| Formula | Symmetry | Method | Remark | Result |
|---|---|---|---|---|
| Ca$_2$YAg$_2$ | P4/mbm, No. 127 | r²SCAN | - | interband ε2 (0.5 eV) 77; interband ε2 (0.75 eV) 50; interband ε2 (1 eV) 39; interband ε2 (1.25 eV) 28; interband ε2 (1.5 eV) 22; interband ε2 (2 eV) 11 |
| SnClI | C2/m, No. 12 | rVV10 | doubtful: it relaxed to a cell whose proportions differ from the given one's by over 8% | volume 35.2 Å³/atom |
| K$_2$AlH$_4$F | P4/mmm, No. 123 | r²SCAN | - | quadrupole coupling size (Al) 18.5 MHz; highest NQR line (Al) 5.56 MHz; field gradient Vzz (H) 0.55 ×10²¹ V/m²; field gradient's asymmetry (H) 0.07; quadrupole coupling size (H) 0.038 MHz; highest NQR line (H) 0.029 MHz |
| SrPu$_2$Se$_4$ | Cmcm, No. 63 | r2SCAN+rVV10 | - | nearest neighbours (Pu–Se) 2.83 Å; nearest neighbours (Sr–Se) 3.03 Å |